Formula & Space group & Method & Energy above hull [meV/atom] & Cohesive energy [eV/atom] & States at Fermi level [per eV per atom] & Unenhanced Sommerfeld coefficient [mJ/(mol K²)] & Density [g/cm³] \\
\hline
LaMnC2 & Cc & DFT-r2SCAN & 13 & 5.88 & 0.34 & 3.20 & 6.24 \\